At the r²SCAN+rVV10 level, h-BN (space group P63/mmc) (-4.5% biaxial strain in the (0001) plane, other dimensions held) shows a mean distance to the nearest neighbour of 1.379 Å, a shortest distance from B to its first shell of neighbours of 1.379 Å and a longest distance from B to its first shell of neighbours of 1.379 Å.

At the PBEsol level, Ga₅NiPdSr (space group No. 44) (strained +2.25% in shear between [100] and [001]) shows a mean distance to the nearest neighbour of 2.497 Å, a shortest distance from Ni to its first shell of neighbours of 2.272 Å and a longest distance from Ni to its first shell of neighbours of 2.547 Å.

According to r2SCAN, Ir₃Ru₃V₂ (space group No. 166) (strained +5.4% in shear between [0001] and [112̄0]) has a mean distance to the nearest neighbour of 2.624 Å, a shortest distance from Ru to its first shell of neighbours of 2.624 Å and a longest distance from Ru to its first shell of neighbours of 2.742 Å.

According to r2SCAN, CdPb₄STe₆Zn₂ (space group No. 8) (lattice fixed to that of Zn₂CdHg₄STe₆) has a mean distance to the nearest neighbour of 2.761 Å and a mean distance from the Pb site to its 4 nearest neighbours of 3.085 Å.

At the r2SCAN level, Co₅Ti₆ (space group No. 71) (lattice fixed to that of Co₅Al₆) shows a mean distance to the nearest neighbour of 2.418 Å and a mean distance from the Ti site to its first shell of neighbours of 2.627 Å.

According to HSE06, Mg₂PbTe₅Zn₂ (space group No. 119) (lattice fixed to that of Mg₂CdZn₂Te₅) has a mean distance to the nearest neighbour of 2.706 Å and a mean distance from the Pb site to its 4 nearest neighbours of 3.064 Å.

At the r2SCAN level, As₂La₂Rh(112̄0) surface (space group No. 194) (thickness t = 8.5 Å) shows a mean distance to the nearest neighbour of 2.757 Å, a distance between the film's outermost nuclei of 6.758 Å and a shortest distance between two atoms of 2.405 Å.

At the r2SCAN level, Ga₂IrLuRu (space group No. 119) (lattice fixed to that of LaRuIrGa₂) shows a mean distance to the nearest neighbour of 2.631 Å and a mean distance from the Lu site to its 18 nearest neighbours of 3.350 Å.

At the HSE06 level, the (001) face of strontium peroxide (SrO₂) (space group No. 71) (thickness t = 9.7 Å) shows a mean distance to the nearest neighbour of 1.813 Å, a distance between the film's outermost nuclei of 7.309 Å and a shortest distance between two atoms of 1.470 Å.

According to r2SCAN, the (10-10) surface of VGaO3 (space group P63/mmc) (5.5 Å film) has a mean distance to the nearest neighbour of 1.848 Å, a distance between the film's outermost nuclei of 4.307 Å and a shortest distance between two atoms of 1.781 Å.

According to r2SCAN, OSiSr₃ (space group No. 62) (strained +2.25% in shear between [100] and [010]) has a mean distance to the nearest neighbour of 2.683 Å, a shortest distance from Si to its first shell of neighbours of 3.185 Å and a longest distance from Si to its first shell of neighbours of 3.587 Å.

At the PBEsol level, Cu₄InMn(101̄0) surface (space group No. 186) (thickness t = 12.7 Å) shows a mean distance to the nearest neighbour of 2.512 Å, a distance between the film's outermost nuclei of 11.32 Å and a shortest distance between two atoms of 2.341 Å.

At the HSE06 level, the (110) surface of K3NbO2S2 (space group Fmm2) (13.7 Å film) shows a mean distance to the nearest neighbour of 2.282 Å, a distance between the film's outermost nuclei of 12.55 Å and a shortest distance between two atoms of 1.776 Å.

At the PBEsol level, uranium nitride chloride (UNCl) (space group No. 129) (uniaxially strained by +3% along [001], zero transverse strain) shows a mean distance to the nearest neighbour of 2.511 Å, a shortest distance from Cl to its first shell of neighbours of 3.075 Å and a longest distance from Cl to its first shell of neighbours of 3.394 Å.

At the r2SCAN level, Hf3InP (space group Cmcm) (+2.4% uniaxial strain along [010], other dimensions held) shows a mean distance to the nearest neighbour of 2.605 Å, a shortest distance from Hf to its first shell of neighbours of 2.482 Å and a longest distance from Hf to its first shell of neighbours of 2.523 Å.

At the r2SCAN level, barium zincate (BaZnO₂) (space group No. 152) (uniaxially strained by -3.6% along [0001], zero transverse strain) shows a mean distance to the nearest neighbour of 2.086 Å, a shortest distance from Zn to its first shell of neighbours of 1.904 Å and a longest distance from Zn to its first shell of neighbours of 2.003 Å.

At the r2SCAN level, Ni₅Rh₄(100) surface (space group No. 139) (thickness t = 15.5 Å) shows a mean distance to the nearest neighbour of 2.511 Å, a distance between the film's outermost nuclei of 14.21 Å and a shortest distance between two atoms of 2.365 Å.

According to r2SCAN, CaIn2Sb (space group P4/mmm) (on the lattice of CaIn2Bi) has a mean distance to the nearest neighbour of 3.268 Å and a mean distance from the Sb site to its 12 nearest neighbours of 3.425 Å.

According to r2SCAN, the (001) surface of V4Pd5 (space group I4/mmm) (3.7 Å film) has a mean distance to the nearest neighbour of 2.442 Å, a distance between the film's outermost nuclei of 1.902 Å and a shortest distance between two atoms of 2.275 Å.

At the PBEsol level, B₄Mn₃ (space group No. 71) (biaxially strained by +2% in the (010) plane, cell otherwise fixed) shows a mean distance to the nearest neighbour of 1.932 Å, a shortest distance from B to its first shell of neighbours of 1.729 Å and a longest distance from B to its first shell of neighbours of 1.766 Å.

At the r2SCAN level, the (110) surface of LiScPdSn (space group F-43m) (9.1 Å film) shows a mean distance to the nearest neighbour of 2.692 Å, a distance between the film's outermost nuclei of 9.717 Å and a shortest distance between two atoms of 2.631 Å.

At the r2SCAN level, AgCd₄Cu (space group No. 12) (lattice fixed to that of AgCuZn₄) shows a mean distance to the nearest neighbour of 2.599 Å and a mean distance from the Cd site to its 12 nearest neighbours of 2.725 Å.

According to HSE06, AuGaSe₂ (space group No. 166) (lattice fixed to that of AuAlSe₂) has a mean distance to the nearest neighbour of 2.437 Å and a mean distance from the Ga site to its 6 nearest neighbours of 2.558 Å.

At the r2SCAN level, CaNO₂Sb (space group No. 46) (lattice fixed to that of SrSbNO₂) shows a mean distance to the nearest neighbour of 2.144 Å and a mean distance from the Ca site to its 8 nearest neighbours of 2.684 Å.

According to r2SCAN, Ca₂MnO₃ (space group No. 71) (uniaxially strained by +3.6% along [010], zero transverse strain) has a mean distance to the nearest neighbour of 2.290 Å, a shortest distance from O to its first shell of neighbours of 2.260 Å and a longest distance from O to its first shell of neighbours of 2.446 Å.

According to r2SCAN, WCoRu3 (space group Cm) (+1% uniaxial strain along [001], other dimensions held) has a mean distance to the nearest neighbour of 2.605 Å, a shortest distance from W to its first shell of neighbours of 2.595 Å and a longest distance from W to its first shell of neighbours of 2.729 Å.

At the HSE06 level, ordered Mg₀.₄Hg₀.₂Zn₀.₄Te (space group No. 160) (strained +2.25% in shear between [0001] and [112̄0]) shows a mean distance to the nearest neighbour of 2.727 Å, a shortest distance from Te to its first shell of neighbours of 2.664 Å and a longest distance from Te to its first shell of neighbours of 2.821 Å.

At the r2SCAN level, AlNi₆Ti₅(001) surface (space group No. 71) (thickness t = 12.0 Å) shows a mean distance to the nearest neighbour of 2.481 Å, a distance between the film's outermost nuclei of 10.24 Å and a shortest distance between two atoms of 2.406 Å.

According to r2SCAN, AlCaNi₂ (space group No. 166) (lattice fixed to that of CaNi₂Ga) has a mean distance to the nearest neighbour of 2.487 Å and a mean distance from the Al site to its 6 nearest neighbours of 2.390 Å.

At the HSE06 level, F₆In₂Zr(010) surface (space group No. 12) (thickness t = 7.7 Å) shows a mean distance to the nearest neighbour of 2.084 Å, a distance between the film's outermost nuclei of 6.314 Å and a shortest distance between two atoms of 1.932 Å.

At the PBEsol level, MnN₃Zn₂(110) surface (space group No. 36) (thickness t = 9.4 Å) (remark: not the ground state) shows a mean distance to the nearest neighbour of 1.799 Å, a distance between the film's outermost nuclei of 7.906 Å and a shortest distance between two atoms of 1.661 Å.

According to PBEsol, silica (SiO₂) (space group No. 14) (biaxially strained by -3% in the (001) plane, cell otherwise fixed) has a mean distance to the nearest neighbour of 1.613 Å, a shortest distance from Si to its first shell of neighbours of 1.605 Å and a longest distance from Si to its first shell of neighbours of 1.628 Å.